Computed values

crystal & space group & case & functional & remark & result \\
\hline
RhPd2In3 & P4/mmm & - & DFT-r2SCAN & - & bare plasma frequency ωpl 6.06 eV; r.m.s. Fermi speed 7.85 ×10⁵ m/s; electrical resistivity times electron MFP 11.6 ×10⁻¹⁶ Ω m²; minimum plasma energy ħω_p 5.88 eV; largest intraband plasma frequency 6.14 eV; ρλ product along the best axis 10.9 ×10⁻¹⁶ Ω m² \\
NdYbS3 & Cmcm & at T = 600 K & DFT-r2SCAN & - & intragrain lattice thermal conductivity along a for a grain size of 100 nm 1.6 W/m-K; intragranular κ_lat along the b axis (grain size 100 nm) 0.73 W/m-K; c-axis κph within one 100 nm crystallite 0.77 W/m-K \\
Lu3InC6N12 & R3 & - & PET-MAD-S 1.6 (machine-learned potential) & - & bulk elastic modulus 75 GPa \\
CrCu3 & Pm-3m & - & PET-OMat-S (machine-learned potential) & - & G_Hill 38.05 GPa; VRH Young's modulus 102.0 GPa; highest Gamma-point phonon wavenumber of the calculated cell 266.7 cm^-1; Poisson's ratio (Hill) 0.340 \\
MnZn2 & I4/mmm & - & DFT-r2SCAN & - & bare plasma frequency ωpl 7.44 eV; r.m.s. Fermi speed 9.30 ×10⁵ m/s; electrical resistivity times electron MFP 9.12 ×10⁻¹⁶ Ω m²; minimum plasma energy ħω_p 7.44 eV; largest intraband plasma frequency 7.45 eV; ρλ product along the best axis 9.11 ×10⁻¹⁶ Ω m² \\
GdIr3B2 & P6/mmm & - & DFT-r2SCAN & - & magnetic moment per atom 1.22 Bohr magnetons per atom \\
Tl3NpTi2Te6 & C2/m & - & DFT-HSE06 & - & computed bandgap energy 0.42 eV \\
Rb2SrU2S7 & I4/mmm & - & r²SCAN+rVV10 & - & magnitude of the Sr quadrupole coupling constant 1.89 MHz; highest Sr NQR frequency 0.314 MHz \\
Sr2La2CdZnTl2 & P-4m2 & - & DFT-r2SCAN & - & magnetic moment per atom 0.00 Bohr magnetons per atom \\
Mg2CdSeS2 & Cmc21 & negative charge carriers (e⁻) & r²SCAN + SOC & - & Seebeck coefficient (1e+18 cm⁻³ doping, 900 K) -460 μV K⁻¹; Seebeck coefficient (1e+19 cm⁻³ doping, 900 K) -266 μV K⁻¹; Seebeck coefficient (1e+20 cm⁻³ doping, 900 K) -103 μV K⁻¹ \\
Cu2Bi2O2SSe & P4mm & - & r²SCAN+D3(BJ) & - & harmonic average of the effective mass of holes over crystal directions 0.647 m_e \\
Rh2NbAl & P4/mmm & (102) surface & DFT-r2SCAN & - & work function Φ 4.77 eV \\
Nb5VRu4 & C2/m & - & DFT-r2SCAN & - & mean Nb Bader volume 14.1 Å³; mean V Bader volume 11.0 Å³; mean Ru Bader volume 18.9 Å³ \\
B2PSb & R3m & - & DFT-r2SCAN & - & formation energy from the elements 0.09 eV atom⁻¹ \\
Be2SiC2 & P-4m2 & - & r²SCAN+rVV10 & - & shear elastic modulus 232 GPa; elastic modulus (E) 515 GPa \\
K2VAs2 & Ibam & - & r²SCAN+rVV10 shifted to the HSE06 gap & - & real part of the refractive index for E ∥ a at 589 nm 2.59; index of refraction for b-polarized light (589 nm) 2.53; n (E ∥ c, λ = 589 nm) 3.46 \\
blue gold (AuIn2) & - & - & DFT-r2SCAN & - & ε″ (interband, 0.5 eV) 58; ε″ (interband, 0.75 eV) 41; ε″ (interband, 1 eV) 29; ε″ (interband, 1.25 eV) 19; ε″ (interband, 1.5 eV) 15; ε″ (interband, 2 eV) 35 \\
Sr2RhTeO6 & C2/m & - & DFT-r2SCAN & - & Te-site Vzz -12.4 ×10²¹ V/m²; Te quadrupolar asymmetry parameter ηQ 0.17 \\
Fm-3m ZrO2(110) on Ima2 Ca2Al2O5(010) & - & - & r²SCAN+rVV10 with HSE06 band edges & - & band offset VBM(ZrO2) − VBM(Ca2Al2O5) -0.364 eV; band offset CBM(ZrO2) − CBM(Ca2Al2O5) -0.658 eV \\
Ti5Si2Sb2 & Cmce & - & DFT-r2SCAN & - & Ti-3d N(EF) per eV per Ti atom 0.98; Si-3p N(EF) per eV per Si atom 0.082; Sb-5s N(EF) per eV per Sb atom 0.010; Sb-5p N(EF) per eV per Sb atom 0.10 \\
ZrNi4In & F-43m & - & DFT-r2SCAN & - & optical reflectivity R at 450 nm 57 %; optical reflectivity R at 550 nm 54 %; optical reflectivity R at 633 nm 53 %; optical reflectivity R at 650 nm 56 % \\
GaB2As3 & Imm2 & - & optB88-vdW & doubtful: it includes the strain energy of another functional's geometry & formation energy from the elements -0.01 eV atom⁻¹ \\
TaW & Cmmm & - & MS-B86bl & - & atomic volume 16.6 Å³/atom \\
MnPd2Cu & Fm-3m & - & MACE-MPA-0 (machine-learned potential) & - & atomic volume 14.3 Å³/atom \\
TlPbI2Br & Pmmm & at p = 2 GPa & DFT-r2SCAN & - & atomic volume 39.2 Å³/atom \\
YPtGe & Pnma & - & DFT-r2SCAN & - & magnetic moment per atom 0.00 Bohr magnetons per atom \\
KV2Br6 & C2/m & - & r²SCAN+U+rVV10 & - & elastic stiffness C46 -5.2 GPa \\
GaAl4N2As3 & I-4m2 & at 12 GPa & DFT-PBEsol & - & computed bandgap energy 0.00 eV \\
CaLaNi6Pt2B2 & P6/mmm & - & DFT-r2SCAN & - & formation energy from the elements -0.55 eV atom⁻¹ \\
Y5Al2Sb & I4/mcm & - & DFT-r2SCAN & - & unsigned on-site spin magnetic moment (Y, w/ SOC) 0.18 Bohr magnetons; net spin moment with SOC 2.00 μB per formula unit \\
Y6Rh2Sn & Immm & - & DFT-r2SCAN & - & mean Y Bader volume 21.3 Å³; mean Rh Bader volume 32.2 Å³; mean Sn Bader volume 45.3 Å³ \\
Fe2Pd2Pt5 & C2/m & - & DFT-r2SCAN & - & saturation magnetisation μ_0M_s 0.80 T; electron spin polarisation at εF -41 % \\